Computed values

compound  symmetry  method  vibrational zero-point energy at the r2SCAN+U level [meV/atom]  S_vib (298 K, r2SCAN+U) [J/(mol K)]  phonon heat capacity at 298 K in the harmonic approximation (r2SCAN+U) [J/(mol K)]
Cs2PaUO6  Fm-3m  harmonic phonons (r²SCAN+U, with PBE+U's Born charges)  43.3  280  220